Calculated properties

According to SevenNet-0 (machine-learned potential), Fe2SnGe (Fm-3m, No. 225) has a unit cell volume (16 atoms) of 226.1 Å³ and a volume per atom of 14.13 Å³. According to DFT (r2SCAN), Ba2Si5N8 (Pmn2_1, No. 31) has a unit cell volume (30 atoms) of 378.3 Å³ and a volume per atom of 12.61 Å³. According to r2SCAN+rVV10, SrEu2AsCl3 (P4/mmm) has a unit cell volume (7 atoms) of 212.5 Å³. At the DFT (r2SCAN) level, ZnMnO2 (Pmc2_1, No. 26) shows a unit cell volume (8 atoms) of 99.04 Å³. According to PET-OMat-S+D3(BJ) (machine-learned potential), HfSn2SSe5 (P3m1, No. 156) has a unit cell volume (Z = 1) of 224.2 Å³. At the BLYP+U level, NaLuSe2 (R-3m) shows a unit cell volume (hexagonal axes, 12 atoms) of 317.2 Å³. At the BLYP level, cerussite (lead carbonate) (Pnma, No. 62) shows a unit cell volume of 294.8 Å³ and a number of atoms in the cell of 20. According to DFT (r2SCAN), Ce2SbON (I-4m2) has a unit cell volume of 201.0 Å³ and a number of formula units Z of 2. According to DFT (r2SCAN), Ta3NbSe3S3 (Pm, No. 6) has a unit cell volume of 192.9 Å³ and a number of atoms in the cell of 10. According to optB88-vdW, KTaSe2 (P6_3/mmc, No. 194) has a unit cell volume of 182.6 Å³ and a number of formula units Z of 2. According to PBE+D3(BJ), BiSbS3 (C2/m, No. 12) has a unit cell volume (20 atoms) of 481.0 Å³. According to SevenNet-l3i5 (machine-learned potential), Ti3Ta3Al2C4 (P3m1, No. 156) has a unit cell volume (12 atoms) of 157.7 Å³. At the DFT-PBEsol level, Zr2AlC (R-3m) shows a unit cell volume (hexagonal axes) of 202.9 Å³ and a number of atoms in the cell of 12. According to PET-OMat-S (machine-learned potential), AgTiGe (P-62m, No. 189) has a unit cell volume (Z = 3) of 153.2 Å³. At the DFT-PBEsol level, HfZrSe4 (R-3m) shows a unit cell volume (hexagonal axes, 18 atoms) of 379.0 Å³. At the PET-MAD-S 1.6 (machine-learned potential) level, Ba5AuZn4 (P4/mmm) shows a unit cell volume (10 atoms) of 331.6 Å³. At the DFT-PBEsol level, Gd3Si2 (P4/mbm) shows a unit cell volume (Z = 2) of 233.3 Å³. At the r2SCAN+rVV10 level, LiCa4B3N6 (Im-3m, No. 229) shows a unit cell volume of 352.2 Å³ and a number of atoms in the cell of 28. At the hybrid DFT (HSE06) level, Zr3Au2Ga (P4/mmm, No. 123) shows a unit cell volume of 114.6 Å³, a number of atoms in the cell of 6 and a volume per atom of 19.09 Å³. At the PET-MAD-S 1.6 (machine-learned potential) level, Cs2HF (R-3m) shows a unit cell volume (hexagonal axes) of 351.3 Å³ and a number of formula units Z of 3. According to SevenNet-0 (machine-learned potential), VMn2Si (P4/mmm, No. 123) has a unit cell volume (4 atoms) of 45.82 Å³. According to DFT-PBEsol, Zr3Pd4Sb4 (I-42m, No. 121) has a unit cell volume (22 atoms) of 492.6 Å³. At the r2SCAN+rVV10 level, Cs2HgSnS4 (C2/c) shows a unit cell volume of 2031 Å³ and a number of formula units Z of 8. At the DFT-PBE level, potassium tetrafluorocuprate(II) (Cmce, No. 64) shows a unit cell volume of 461.7 Å³ and a number of formula units Z of 4. According to DFT-PBE, TiMoRe2 (Fm-3m) has a unit cell volume (Z = 4) of 243.8 Å³. At the vdW-DF2 level, Hf3Pd3Cu2AuIn3 (Imm2) shows a unit cell volume of 461.1 Å³, a number of atoms in the cell of 24 and a volume per atom of 19.21 Å³. According to hybrid DFT (HSE06), Hg2WO2(TeO3)2 (C2/c) has a unit cell volume of 1082 Å³ and a number of formula units Z of 4. At the DFT (r2SCAN) level, Zr3Cd (P4/mmm) shows a unit cell volume (Z = 1) of 90.32 Å³ and a volume per atom of 22.58 Å³. At the DFT (r2SCAN) level, LiSc2CoC4 (Immm, No. 71) shows a unit cell volume (16 atoms) of 168.8 Å³ and a volume per atom of 10.55 Å³. According to DFT-PBEsol, Pb4S3Se (Pmmn, No. 59) has a unit cell volume (16 atoms) of 420.4 Å³. According to hybrid DFT (HSE06), Ba2MgAsSb (Cmc2_1, No. 36) has a unit cell volume (20 atoms) of 706.6 Å³. At the DFT-PBEsol level, MgTiN2 (R-3m, No. 166) shows a unit cell volume (hexagonal axes) of 116.0 Å³ and a number of atoms in the cell of 12.